DFT results

| Crystal | Space group | Case | Theory | Remark | Surface formation energy [J m-2] |
|---|---|---|---|---|---|
| Co2GeSi | P21 | (001) surface, 9.0 Å film | DFT-PBE | doubtful: it includes the strain energy of another functional's geometry | 1.79 |
| hexagonal NaF | P63/mmc, #194 | (10-11)-oriented surface | DFT-r2SCAN | may be polar | 1.10 |
| URe3C | Pm-3m | (100) surface | DFT-r2SCAN | - | 2.61 |
| trigonal Ga2AlAs3 | P3m1, #156 | (11-20)-oriented surface, 6.0 Å film | r2SCAN+D3(BJ) | doubtful: it includes the strain energy of another functional's geometry | 0.95 |
| tetragonal HfV2 | I41/amd, #141 | (1 0 1)-oriented surface | DFT-r2SCAN | - | 2.14 |
| cubic LiPt3 | Pm-3m, #221 | (2 2 1)-oriented surface | DFT-PBE | - | 1.56 |
| orthorhombic CaAgSi | Pnma, #62 | (1 0 1)-oriented surface | DFT-r2SCAN | - | 0.75 |
| WSiO5 | Cc | (110) surface | r2SCAN+rVV10 | - | 1.34 |